Simulation summary

## SnAuPd (F-43m)
DFT-PBEsol results
unit cell volume (Z = 4): 245.0 Å³

## Sr2Bi2O5 (P21/m)
DFT-HSE06 results
unit-cell volume (18 atoms): 345.4 Å³

## RuIr3B (R3m)
DFT-r2SCAN results
volume of the unit cell (hexagonal axes, 15 atoms): 189.0 Å³
volume per atom: 12.60 Å³

## TaRb2SI5 (I4mm)
PET-OMAD-S (machine-learned potential) results
cell volume V (Z = 2): 687.1 Å³

## Zn4TeSe3 (P-43m)
SevenNet-0 (machine-learned potential) results
cell volume: 200.6 Å³
number of formula units Z: 1

## ZrVIr (Amm2)
DFT-r2SCAN results
unit cell volume (24 atoms): 397.2 Å³
volume per atom: 16.55 Å³

## Sr4NaB3N6 (Im-3m)
DFT-r2SCAN results
volume of the conventional unit cell: 429.3 Å³
number of formula units Z: 2

## Mo2Re2SSe7 (P3m1)
DFT (LDA) results
unit-cell volume: 226.7 Å³
number of atoms in the cell: 12